Simulation summary

With r²SCAN, we obtain for Ru3Ta2Hf (Cmmm) a Ta–Ru nearest-neighbor distance of 2.71 Å and a Hf–Ru nearest-neighbor distance of 2.76 Å. Calculations on Al2CaGe2 (P-3m1) with r²SCAN + spin-orbit coupling (remark: The undoped crystal's own electrons and holes change the coefficient by 10 μV/K or more up to 10²⁰ per cm³ at 300 K, up to 10²⁰ at 600 K and up to 10²⁰ at 900 K, and the second set's often at heavier doping and lower temperature too. Those values, of which some even have their sign reversed, hang on the overlap, and on giving electrons and holes the same relaxation time. r2SCAN can close a real gap. HSE06 gives these bands no gap) yield a Seebeck coefficient S of the undoped material at 300 K of -50 uV/K, a Seebeck coefficient S of the undoped material at 600 K of -65 uV/K and a Seebeck coefficient S of the undoped material at 900 K of -68 uV/K. Calculations on Pd3V2 (I4/mmm) with r²SCAN yield an abs. cross section per particle volume (small sphere in water, 400–700 nm) of 12 μm²/μm³ and an abs. cross section per particle volume (small sphere in water, 700–1350 nm) of 4.0 μm²/μm³. With r²SCAN+U, we obtain for Fe2Pb3F12 (P-1) an elastic shear modulus of 24.1 GPa, a Young modulus of 60.5 GPa, a Poisson's coefficient ν of 0.26, a volumetric mass density of 6.66 g/cm3, a K of 40.5 GPa and a universal anisotropy of 0.91.